compound, space group, system, functional, E_vac − E_VBM [eV]
Y3IrO6, R-3, "(14-50) surface, ending in YO2 over YIrO2, from the bulk band edges", r²SCAN, 3.57
Cu2HgSe2SnTe2, #5, (100) slab, r2SCAN+rVV10, 4.88
Te3Y2, #71, (011) slab, r2SCAN+rVV10, 5.58
B2BaMoO6, #2, "(100) slab, terminated by a half-occupied layer of O over B, O, a half-occupied layer of O and BaMo, from the bulk band edges", r2SCAN+U, 6.13
LiCdPSe4, I-4, "(100) surface, 6.2 Å film", r2SCAN+D3(BJ), 6.23
Na2PtC2, P-3m1, "(11-20) surface, ending in Na2PtC2 over Na2PtC2, from the bulk band edges", r²SCAN, 3.99
V3Si2O8, P21/c, (100) surface, r²SCAN, 4.90
Cl6Cs2Ge, #225, "(331) slab, terminated by 2 Cl over CsCl, from the bulk band edges", r2SCAN+rVV10, 7.28